Simulation summary

Compound & Symmetry & Theory & Remark & Result \\
\hline
Fe$_6$Co$_3$SiGe$_2$ & C2/m & r²SCAN+rVV10 & - & unit cell volume 282.9 Å³; number of atoms in the cell 24 \\
CuAmW$_2$O$_8$ & P$\bar{1}$ & r²SCAN & - & cell volume V 315.6 Å³; number of atoms in the cell 24 \\
Ta$_2$W$_2$S$_7$Se & P3m1 & rev-vdW-DF2 & - & volume of the unit cell (12 atoms) 226.9 Å³; volume per atom 18.91 Å³ \\
TiMoN2 & Pmma & MACE-MPA-0 (machine-learned potential) & - & unit cell volume (8 atoms) 79.64 Å³ \\
Pb4SnS4Se & R-3m & r²SCAN & - & volume of the conventional unit cell (hexagonal axes) 803.4 Å³; number of atoms in the cell 30; volume per atom 26.78 Å³ \\
GaP$_3$N$_6$ & Fdd2 & r²SCAN+rVV10 & - & volume of the unit cell (80 atoms) 862.4 Å³ \\
Mg$_2$ZnIn$_2$Se$_6$ & P1 & PBEsol & - & unit cell volume (Z = 1) 293.0 Å³ \\
Fe$_3$Rh$_4$In & Pmmm & PBEsol & - & conventional cell volume 110.8 Å³; number of atoms in the cell 8 \\
Li2HgSiS3Se & Cm & r²SCAN+D3(BJ)-ATM & - & cell volume V (Z = 2) 336.5 Å³ \\
ScIn$_3$N$_4$ & P3m1 & PET-MAD-S 1.6 (machine-learned potential) & - & unit cell volume 122.3 Å³; number of formula units Z 1 \\
CrTa$_{19}$Nb$_4$S$_{16}$ & Pm & r²SCAN+rVV10 & - & unit cell volume (40 atoms) 720.4 Å³ \\
wurtzite beryllia & P6$_3$mc & r²SCAN & - & conventional cell volume (4 atoms) 27.51 Å³ \\
Li$_4$WO$_5$ & I4 & r²SCAN & - & unit cell volume (20 atoms) 176.6 Å³; volume per atom 8.830 Å³ \\
In$_2$Ga$_3$AlN$_6$ & P3m1 & PET-OMAD-S (machine-learned potential) & - & volume of the conventional unit cell 150.8 Å³; number of formula units Z 1; volume per atom 12.57 Å³ \\
Rh$_3$Ni$_4$ & I4/mmm & r²SCAN & doubtful & cell volume V (14 atoms) 170.3 Å³ \\
ZnInAl3 & Cm & HSEsol & - & volume of the conventional unit cell 190.5 Å³; number of atoms in the cell 10; volume per atom 19.05 Å³ \\
aluminum oxide (Al$_2$O$_3$) & P6$_1$ & PBE & - & unit cell volume 373.9 Å³; number of atoms in the cell 30 \\
Li$_2$Zn$_5$As$_4$ & P$\bar{4}$2m & r²SCAN & - & volume of the conventional unit cell 202.6 Å³; number of formula units Z 1; volume per atom 18.42 Å³ \\
VSiC2 & P3m1 & PET-OMat-S (machine-learned potential) & - & unit cell volume 88.58 Å³; number of formula units Z 2 \\
Ba$_2$Ag$_2$Te$_3$ & R$\bar{3}$m & r²SCAN & - & volume of the unit cell (hexagonal axes, 21 atoms) 733.5 Å³ \\
Na2TaNbO6 & Pmm2 & PBE & - & unit-cell volume 126.8 Å³; number of formula units Z 1 \\
MgNbPt$_2$ & P4/mmm & LDA & - & volume of the unit cell (4 atoms) 61.28 Å³; volume per atom 15.32 Å³ \\
Pd$_7$Ag & Fm$\bar{3}$m & PBEsol & - & unit cell volume 472.8 Å³; number of atoms in the cell 32 \\
HfGe2 & Cmcm & r²SCAN & - & volume of the unit cell (Z = 4) 213.6 Å³ \\